When Ra2GeO4 (Pnma) is calculated with r²SCAN, the volume of the unit cell (28 atoms) is 507.4 Å³ and the volume per atom is 18.12 Å³.
When LaGeSi (P-6m2) is calculated with LDA, the unit cell volume (3 atoms) is 64.77 Å³.
When Ca2Pt3Al4Si (P-4m2) is calculated with r²SCAN, the unit cell volume is 186.1 Å³, the number of atoms in the cell is 10 and the volume per atom is 18.61 Å³.
When K2HgP2O7 (C2/c) is calculated with r²SCAN, the cell volume (48 atoms) is 682.6 Å³.
When Li2MgPd4Al (R-3m) is calculated with r²SCAN, the volume of the conventional unit cell (hexagonal axes) is 332.2 Å³ and the number of formula units Z is 3.
When zinc blende InP (F-43m) is calculated with GGA-PBEsol, the unit cell volume is 203.1 Å³ and the number of formula units Z is 4.
When AlBNSb (P-6m2) is calculated with rev-vdW-DF2, the volume of the unit cell (4 atoms) is 70.73 Å³ and the volume per atom is 17.68 Å³.
When Li3Sb2(PO4)3 (P2_1/c) is calculated with r²SCAN, the cell volume V is 1045 Å³, the number of atoms in the cell is 80 and the volume per atom is 13.06 Å³.